Computed values

Q: What does r2SCAN+rVV10 with HSE06 band edges give for the NaBr(100)/ZnSe2(100) heterojunction?
A: The VBM of NaBr relative to ZnSe2 is -1.82 eV and the CBM of NaBr relative to ZnSe2 is 1.86 eV.

Task: estimate the r2SCAN+rVV10 with HSE06 band edges result for I-42d CuAlS2(110) on F-43m ZnS(110).
Answer: VBM of CuAlS2 relative to ZnS 0.62 eV

Q: What does r2SCAN+rVV10 with HSE06 band edges give for the cubic SrZrO3(110)/MgTe2O5(110) heterojunction, fit 2?
A: The VBM of SrZrO3 relative to MgTe2O5 is -1.14 eV and the CBM of SrZrO3 relative to MgTe2O5 is 0.441 eV.

Task: estimate the r2SCAN+rVV10 with HSE06 band edges result for R3m KNO3(11-20) on F-43m ZnTe(110).
Answer: VBM of KNO3 relative to ZnTe -3.69 eV and CBM of KNO3 relative to ZnTe -0.666 eV